Al$_{5}$Sb$_{3}$Se$_{3}$ in Pmm2 by LDA → hole mass (harmonic mean over directions) 0.262 m_e
La$_{6}$RuRh in R$\bar{3}$ by r2SCAN → plasma frequency 2.34 eV, rms Fermi velocity 2.83 ×10⁵ m/s, resistivity times mean free path 27.4 ×10⁻¹⁶ Ω m², lowest plasma frequency 2.26 eV, highest plasma frequency 2.48 eV, resistivity times mean free path along best axis 24.3 ×10⁻¹⁶ Ω m²
Pm$\bar{3}$m ScAl$_{3}$(110) on an I4$_{1}$/amd ScVO$_{4}$(101) substrate by r2SCAN+rVV10 (remark: this method failed a lab check: work of separation) → work of separation 1.53 J/m²
chalcopyrite BeSnP$_{2}$ by r2SCAN (remark: signs depend on the cell's orientation) → ions' part of the Pockels coefficient (r63) -0.07 pm/V, ions' part of the Pockels coefficient (r41) 0.45 pm/V